First-principles data

Formula; Symmetry; System; Functional; QP gap Eg (G0W0/r2SCAN, with spin-orbit interaction) [eV]; Energy separation between spin-up and spin-down conduction band minima from single-shot GW on r2SCAN with SOC [eV]; Energy of the lowest unoccupied d level above the conduction band minimum (G0W0 on r2SCAN, with SOC) [eV]
MgMnF5; P-1, no. 2; start: r²SCAN; spin-polarised G₀W₀@r2SCAN (with r2SCAN+U's spin-orbit coupling added); 4.87; 0.63; 0.00